Crystal; Symmetry; Theory; Result
MgAu2F8; P21/c, #14; DFT (r2SCAN); "electron density of states mass 7.1 m_e; effective density of conduction states at 300 K 4.7e+20 per cm³; distance to the next conduction band 0.00 eV; hole mass 4.7 m_e; hole density of states mass 18 m_e; effective density of valence states at 300 K 1.9e+21 per cm³"
Ca5In2Ga2; Cmce; DFT (r2SCAN); states at the Fermi level 0.52 per eV per atom